Calculated properties

According to r2SCAN+rVV10, CsCl-type indium monotelluride has a cell volume V of 56.14 Å³ and a number of formula units Z of 1.
At the LDA level, V2SiAs2S2 (P-6m2) shows a cell volume V (Z = 1) of 117.7 Å³ and a volume per atom of 16.81 Å³.
At the r2SCAN+SOC level, Mg3Zn3S2Se2Te2 (C2, No. 5) shows a cell volume V of 606.3 Å³ and a number of atoms in the cell of 24.
At the OFR2 level, WPtCu (I4mm, No. 107) shows a cell volume V of 84.17 Å³, a number of atoms in the cell of 6 and a volume per atom of 14.03 Å³.
According to r2SCAN+D3, tungsten oxide tetrafluoride (P-1, No. 2) (remark: D3 may have made this false) has a cell volume V (24 atoms) of 335.3 Å³.
According to PBE+U, ScVBi2O6 (C2/c, No. 15) has a cell volume V of 540.8 Å³ and a number of atoms in the cell of 40.
According to r2SCAN+rVV10, CsPbI2F (P4/mmm, No. 123) has a cell volume V (5 atoms) of 195.2 Å³.
According to GGA-PBE, CaF2-type AuIn2 has a cell volume V (Z = 4) of 299.8 Å³.